First-principles data

## NaGeB3 in Amm2
r2SCAN+rVV10 results
volume: 12.4 Å³ per atom

## Ti2Au in I4/mmm
hybrid DFT (HSE06) results
volume: 16.9 Å³ per atom

## Cs2ThI6 in Fm-3m, #225
hybrid DFT (HSE06) results
volume: 51.6 Å³ per atom

## K3ScNp2Te6 in C2/m, #12
r2SCAN+rVV10 results
volume: 35.2 Å³ per atom